Calculated properties

Calculations on Ga2 Li2 S6 Si1 in Cc, monoclinic with RS-DDH yield a calculated min. direct gap of 4.169 eV.